Q: What does LDA give for HfRuI6 in P-31m (+1.5% biaxial strain in the (0001) plane)?
A: The lowest zone-center optical phonon frequency (negative if imaginary) is -54.99 cm-1.

Task: estimate the r²SCAN result for Na3PSe3S in R3m.
Answer: lowest zone-center optical phonon frequency (negative if imaginary) 65.57 cm-1, ε_∞ (isotropic average) 4.464 and orientationally averaged refractive index in the long-wavelength limit 2.113